Computed values

1. amorphous La21.4Si15.5O63.1: DFT (r2SCAN) (remark: a learned potential made the glass) calculated energy gap including band tails 4.557 eV
2. amorphous Al22.6Si14.5O62.9: hybrid DFT (HSE06) (remark: a learned potential made the glass) calculated energy gap including band tails 5.639 eV